crystal & symmetry & theory & size of the longitudinal piezoelectric coefficient d along c [pC/N] \\
\hline
LiCr(TeO₃)₂ & P3 & r2SCAN+U, for one domain at 0 K & 11.6 \\